Calculated properties

Compound	Symmetry	Theory	Curie–Weiss temperature [K]
Cs2SeTe2V	C2/m, No. 12	r²SCAN	-244
MnSiV	P-62m, No. 189	r²SCAN	-1060
CrMo2O8Rb	P-3m1, No. 164	r²SCAN+U	-12
AgGd3GeS7	P63, No. 173	r²SCAN	-3.4